Calculated properties

| Compound | Symmetry | Functional | Result |
|---|---|---|---|
| rhombohedral Mg2Au4ZnSn | No. 166 | r2SCAN | unit cell volume (hexagonal axes) 431.3 Å³; number of atoms in the cell 24; volume per atom 17.97 Å³ |
| cubic ZnCuRh4O8 | No. 216 | PET-OMAD-S (machine-learned potential) | unit cell volume 609.6 Å³; number of formula units Z 4 |
| monoclinic ordered AlP0.25As0.75 | No. 8 | GFN1-xTB (tight binding) | unit cell volume 344.6 Å³; number of atoms in the cell 16 |
| rhombohedral CsLiBi2O6 | No. 146 | MACE-MPA-0 (machine-learned potential) | unit cell volume (hexagonal axes) 470.8 Å³; number of atoms in the cell 30; volume per atom 15.69 Å³ |
| tetragonal MgLi2PbS4 | No. 121 | PBEsol | unit cell volume 357.3 Å³; number of formula units Z 2 |
| tetragonal Bi2Mg9Te6 | No. 115 | r2SCAN+rVV10 | unit cell volume (Z = 1) 554.2 Å³ |
| Cu5Al6 | Immm | r2SCAN | unit cell volume (22 atoms) 299.9 Å³ |
| trigonal Ga3AsSb2 | No. 156 | LDA | unit cell volume 155.7 Å³; number of formula units Z 1; volume per atom 25.95 Å³ |